The 99Ru Mössbauer resonance in tetragonal Ru3ZnAl4 (No. 123) was studied in r2SCAN, where its site-averaged isomer shift δIS (rel. to Ru metal) equals -0.39 mm/s.

The 99Ru Mössbauer resonance in orthorhombic Hf6Ru5Ir (No. 71) was studied in r2SCAN, where its site-averaged isomer shift δIS (rel. to Ru metal) equals -0.12 mm/s.

The 99Ru Mössbauer resonance in orthorhombic WRu3 (No. 44) was studied in r2SCAN, where its site-averaged isomer shift δIS (rel. to Ru metal) equals 0.02 mm/s.